Calculated properties

Compound	Symmetry	Theory	Result
MoH	#194	r²SCAN	formation enthalpy 0.0 eV/atom
CuV2Se4	#227	PBEsol	N(E) within ~0.4 eV of EF 0.776 states/eV per atom; DOS spin polarization near EF 83.81 %; max. atomic spin moment ms 1.583 μ_B